First-principles data

Q: What does DFT-r2SCAN give for Ti2Co2IrPtZn2 (space group P-4m2)?
A: The maximum spin moment within an atomic sphere is 1.43 μ_B.

Task: estimate the DFT-r2SCAN result for Ti2Cr4Ge3C3 (space group C2/c).
Answer: maximum spin moment within an atomic sphere 1.64 μ_B and energy of the lowest competing magnetic order relative to the lowest altermagnetic order -116 meV per magnetic atom

Q: What does DFT-r2SCAN give for FeRhIr (space group P3m1)?
A: The maximum spin moment within an atomic sphere is 3.13 μ_B.

Task: estimate the r²SCAN+rVV10 result for (O2)Bi2F7 (space group C2/m).
Answer: maximum spin moment within an atomic sphere 0.50 μ_B

Task: estimate the DFT-r2SCAN result for Ta2MnFe5B2 (space group P4/mbm).
Answer: maximum spin moment within an atomic sphere 2.73 μ_B, average spin splitting in the highest 1 eV of occupied states 0.021 eV and average spin splitting within 1 eV above the conduction band minimum 0.027 eV

Task: estimate the r²SCAN+U+rVV10 result for RbBa2CrBr8 (space group P2/m).
Answer: maximum spin moment within an atomic sphere 2.91 μ_B

Task: estimate the DFT-r2SCAN result for Y4CoZn (space group C2/c).
Answer: maximum spin moment within an atomic sphere 1.13 μ_B

Q: What does DFT-r2SCAN give for CeNi2Ge2 (space group I4/mmm)?
A: The maximum spin moment within an atomic sphere is 0.80 μ_B.

Q: What does r²SCAN+rVV10 give for C16H14MnN8 (space group P21/c)?
A: The maximum spin moment within an atomic sphere is 4.18 μ_B and the energy of the lowest competing magnetic order relative to the lowest altermagnetic order is -1.9 meV per magnetic atom.

Q: What does r²SCAN+U give for Ba3CrO5 (space group I4/mcm)?
A: The maximum spin moment within an atomic sphere is 1.49 μ_B.

Q: What does r²SCAN+U give for K2Fe(SO4)2·2H2O (space group P-1)?
A: The maximum spin moment within an atomic sphere is 3.50 μ_B.

Q: What does r²SCAN+U give for FeTaNbO6 (space group P42nm)?
A: The maximum spin moment within an atomic sphere is 3.49 μ_B and the energy of the lowest competing magnetic order relative to the lowest altermagnetic order is -4.6 meV per magnetic atom.